First-principles data

Formula, Symmetry, Theory, Result
intermetallic ReIr, #187, DFT-r2SCAN, unit cell volume 28.66 Å³; number of formula units Z 1; volume per atom 14.33 Å³
Zn4SSeTe2, Cm, DFT-PBE, unit cell volume 413.8 Å³; number of formula units Z 2
europium oxybromide, #166, DFT-PBEsol, cell volume V (hexagonal axes) 389.8 Å³; number of formula units Z 6
manganese iron germanide MnFe2Ge3, #65, DFT-r2SCAN, unit cell volume (12 atoms) 177.5 Å³
BaFMgSb, #129, rev-vdW-DF2, unit cell volume (8 atoms) 213.3 Å³
intermetallic YCoGa2, #63, DFT-r2SCAN, volume of the unit cell (16 atoms) 275.7 Å³
Nb4Pt3P8, P-4m2, DFT-PBE, unit cell volume 234.3 Å³; number of atoms in the cell 15
Y3Zr3RuBi2, P-62m, r²SCAN+rVV10, conventional cell volume (Z = 1) 228.4 Å³; volume per atom 25.38 Å³
hafnium zirconium nickel sulfide HfZrNiS4, #8, N12, volume of the unit cell (14 atoms) 255.8 Å³
LiLaZn2H8, P-3, DFT-r2SCAN, volume of the unit cell (12 atoms) 131.4 Å³
copper scandium telluride CuScTe2, #156, DFT-r2SCAN, conventional cell volume (4 atoms) 103.8 Å³; volume per atom 25.96 Å³
PtSeTe, #164, BEEF-vdW, volume of the unit cell 146.1 Å³; number of formula units Z 2